{"compound": "tetragonal InLaSb2", "space_group": "P4/mmm, #123", "method": "r²SCAN+rVV10", "colour parameter L*": 82, "color coordinate a*": 3, "b*": 5, "chroma C*": 6}
{"compound": "hexagonal Fe3ScB2", "space_group": "P6/mmm, #191", "method": "r2SCAN meta-GGA", "colour parameter L*": 80, "color coordinate a*": -1, "b*": 8, "chroma C*": 8}
{"compound": "tetragonal CuRu4Zr5", "space_group": "P4/mmm, #123", "method": "r2SCAN meta-GGA", "colour parameter L*": 77, "color coordinate a*": 1, "b*": 5, "chroma C*": 5}
{"compound": "rhombohedral Zr4BaTe8", "space_group": "R-3m, #166", "method": "r²SCAN+rVV10", "colour parameter L*": 54, "color coordinate a*": 13, "b*": 0.00, "chroma C*": 13}
{"compound": "monoclinic OsTi4Hf", "space_group": "C2/m, #12", "method": "r2SCAN meta-GGA", "colour parameter L*": 78, "color coordinate a*": 0.00, "b*": -1, "chroma C*": 1}
{"compound": "rhombohedral Cu5Ge2", "space_group": "R-3m, #166", "method": "r2SCAN meta-GGA", "colour parameter L*": 77, "color coordinate a*": 34, "b*": 20, "chroma C*": 39}
{"compound": "tetragonal RuNdSi", "space_group": "P4/nmm, #129", "method": "r2SCAN meta-GGA", "colour parameter L*": 74, "color coordinate a*": -5, "b*": 0.00, "chroma C*": 5}
{"compound": "tetragonal ZnAu5Sb", "space_group": "P4/mmm, #123", "method": "r2SCAN meta-GGA", "colour parameter L*": 88, "color coordinate a*": 0.00, "b*": 5, "chroma C*": 5}